First-principles data

BiFeAl2O6 in R3, neutral vacant O site (Va_O) (4-fold site), supercell size: 40 atoms by r²SCAN (remark: not the ground state) -> mean radial shift ⟨Δr⟩ of the defect's first neighbours (negative if inward) 0.114 Å, largest host-atom relaxation distance 0.235 Å
HfZr2MoN4 in P3m1, neutral vacant Hf site (Va_Hf), supercell size: 32 atoms by r²SCAN -> mean radial shift ⟨Δr⟩ of the defect's first neighbours (negative if inward) 0.097 Å, largest host-atom relaxation distance 0.123 Å
In2Ga3P4Sb in P1, neutral vacant P site (Va_P) (site 2 of 4), supercell size: 30 atoms by r²SCAN -> mean radial shift ⟨Δr⟩ of the defect's first neighbours (negative if inward) -0.115 Å, largest host-atom relaxation distance 0.799 Å
MgTi4InC2 in P-6m2, neutral antisite In on the Mg sublattice (In_Mg), supercell size: 32 atoms by r²SCAN -> mean radial shift ⟨Δr⟩ of the defect's first neighbours (negative if inward) -0.012 Å, largest host-atom relaxation distance 0.032 Å
In2Ga3Sb5 in I-4m2, neutral vacant In site (Va_In), supercell size: 30 atoms by r²SCAN -> mean radial shift ⟨Δr⟩ of the defect's first neighbours (negative if inward) -0.399 Å, largest host-atom relaxation distance 0.464 Å
ScIr2In in Fm-3m, neutral In vacancy, 32-atom cell by r²SCAN -> mean radial shift ⟨Δr⟩ of the defect's first neighbours (negative if inward) -0.053 Å, largest host-atom relaxation distance 0.053 Å
Bi4SeS2 in R-3m, neutral antisite S on the Se sublattice (S_Se), supercell size: 28 atoms by r²SCAN+D3(BJ) -> mean radial shift ⟨Δr⟩ of the defect's first neighbours (negative if inward) -0.046 Å, largest host-atom relaxation distance 0.072 Å
In7P2Sb5 in Cm, neutral P vacancy (site 2 of 2), 42-atom cell by r²SCAN -> mean radial shift ⟨Δr⟩ of the defect's first neighbours (negative if inward) -0.210 Å, largest host-atom relaxation distance 1.000 Å
Cr4ZnGaS8 in I-4m2, neutral antisite Zn on the S sublattice (Zn_S) (next to 3 Cr and 1 Zn), supercell size: 28 atoms by r²SCAN -> mean radial shift ⟨Δr⟩ of the defect's first neighbours (negative if inward) 0.145 Å, largest host-atom relaxation distance 0.239 Å
CdHg2ZnTe4 in P-42m, neutral vacant Cd site (Va_Cd), supercell size: 32 atoms by r²SCAN -> mean radial shift ⟨Δr⟩ of the defect's first neighbours (negative if inward) -0.256 Å, largest host-atom relaxation distance 0.264 Å
SrPd6Si4 in P-6m2, neutral antisite Si on the Pd sublattice (Si_Pd) (11-fold site), supercell size: 33 atoms by r²SCAN -> mean radial shift ⟨Δr⟩ of the defect's first neighbours (negative if inward) 0.019 Å, largest host-atom relaxation distance 0.070 Å
Rb2CoI4 in P21/m, neutral Rb vacancy (11-fold site), 28-atom cell by r²SCAN -> mean radial shift ⟨Δr⟩ of the defect's first neighbours (negative if inward) 0.066 Å, largest host-atom relaxation distance 0.271 Å
Ga4Se3Te3 in Cm, neutral antisite Se on the Te sublattice (Se_Te) (site 2 of 3), supercell size: 30 atoms by r²SCAN -> mean radial shift ⟨Δr⟩ of the defect's first neighbours (negative if inward) -0.099 Å, largest host-atom relaxation distance 0.125 Å
Cd4Se3Te in P3m1, neutral antisite Cd on the Te sublattice (Cd_Te) (site 1 of 2), supercell size: 48 atoms by r²SCAN -> mean radial shift ⟨Δr⟩ of the defect's first neighbours (negative if inward) 0.006 Å, largest host-atom relaxation distance 0.227 Å
Y2NiSi3 in P6/mmm, neutral vacant Y site (Va_Y) (next to 12 Si), supercell size: 24 atoms by r²SCAN -> mean radial shift ⟨Δr⟩ of the defect's first neighbours (negative if inward) 0.006 Å, largest host-atom relaxation distance 0.059 Å
Zr4RhGa in I422, neutral antisite Rh on the Zr sublattice (Rh_Zr), supercell size: 24 atoms by r²SCAN -> mean radial shift ⟨Δr⟩ of the defect's first neighbours (negative if inward) -0.035 Å, largest host-atom relaxation distance 0.297 Å
YSc5S6 in C2/m, neutral vacant Sc site (Va_Sc) (site 1 of 3), supercell size: 36 atoms by r²SCAN -> mean radial shift ⟨Δr⟩ of the defect's first neighbours (negative if inward) 0.023 Å, largest host-atom relaxation distance 0.058 Å
In5GaP5Sb in Pmm2, neutral P vacancy (site 4 of 5), 24-atom cell by r²SCAN -> mean radial shift ⟨Δr⟩ of the defect's first neighbours (negative if inward) -0.099 Å, largest host-atom relaxation distance 0.753 Å
In3Ga4AlSb8 in Cm, neutral vacant Ga site (Va_Ga) (site 1 of 4), supercell size: 48 atoms by r²SCAN -> mean radial shift ⟨Δr⟩ of the defect's first neighbours (negative if inward) -0.208 Å, largest host-atom relaxation distance 0.352 Å
CaPt4Si2 in P42/mnm, neutral vacant Pt site (Va_Pt), supercell size: 28 atoms by r²SCAN -> mean radial shift ⟨Δr⟩ of the defect's first neighbours (negative if inward) -0.040 Å, largest host-atom relaxation distance 0.142 Å
In6Al2P7Sb in R3m, neutral antisite Sb on the In sublattice (Sb_In) (site 4 of 6), supercell size: 48 atoms by r²SCAN -> mean radial shift ⟨Δr⟩ of the defect's first neighbours (negative if inward) 0.137 Å, largest host-atom relaxation distance 0.336 Å
PtSeTe in P3m1, neutral antisite Te on the Pt sublattice (Te_Pt) (site 5 of 5), supercell size: 45 atoms by r²SCAN+D3(BJ) -> mean radial shift ⟨Δr⟩ of the defect's first neighbours (negative if inward) 0.248 Å, largest host-atom relaxation distance 0.344 Å
nickel cobaltite in Imma, neutral vacant O site (Va_O) (next to 3 Co and 1 Ni), supercell size: 28 atoms by r²SCAN -> mean radial shift ⟨Δr⟩ of the defect's first neighbours (negative if inward) 0.016 Å, largest host-atom relaxation distance 0.170 Å
La8AgGa2 in P-1, neutral Ga vacancy, 33-atom cell by GGA-PBEsol -> mean radial shift ⟨Δr⟩ of the defect's first neighbours (negative if inward) -0.065 Å, largest host-atom relaxation distance 0.961 Å
TiNiAl2 in P4/mmm, neutral vacant Al site (Va_Al), supercell size: 32 atoms by r²SCAN -> mean radial shift ⟨Δr⟩ of the defect's first neighbours (negative if inward) -0.041 Å, largest host-atom relaxation distance 0.044 Å
V3W2Al in P4/mmm, neutral W-on-Al antisite, 24-atom cell by r²SCAN -> mean radial shift ⟨Δr⟩ of the defect's first neighbours (negative if inward) 0.003 Å, largest host-atom relaxation distance 0.100 Å